Calculated properties

- AuSn5Se4 in I4/mmm: r²SCAN+rVV10 hyperbolic spectral bandwidth Δ(ħω) 0.00 eV, interband ε_2 averaged over 800–2500 nm 28
- Hf3Pd4In in P4/mmm: r2SCAN meta-GGA hyperbolic spectral bandwidth Δ(ħω) 0.00 eV, interband ε_2 averaged over 800–2500 nm 32
- Zr5P2S4 in R-3m: r²SCAN+rVV10 hyperbolic spectral bandwidth Δ(ħω) 0.00 eV, interband ε_2 averaged over 800–2500 nm 30
- Ca2Ni3ZnAs4 in P-4m2: r2SCAN meta-GGA hyperbolic spectral bandwidth Δ(ħω) 0.00 eV, interband ε_2 averaged over 800–2500 nm 29
- SrPt2ZnGa in I-4m2: r2SCAN meta-GGA hyperbolic spectral bandwidth Δ(ħω) 0.00 eV, interband ε_2 averaged over 800–2500 nm 27
- Co2PdPt in Cmmm: r2SCAN meta-GGA hyperbolic spectral bandwidth Δ(ħω) 0.00 eV, interband ε_2 averaged over 800–2500 nm 39
- Ho2Pd2In in P4/mbm: r2SCAN meta-GGA hyperbolic spectral bandwidth Δ(ħω) 0.00 eV, interband ε_2 averaged over 800–2500 nm 42